First-principles data

When VMo<sub>3</sub>S<sub>2</sub>Se<sub>6</sub> (P3m1, trigonal) is calculated with HSE06+D3(BJ), the calculated band-gap energy is 0.32 eV. We ran r2SCAN meta-GGA on In<sub>6</sub>SnBi (P4/mmm, tetragonal) and found that its density of states at the Fermi energy is 0.47 per eV per atom.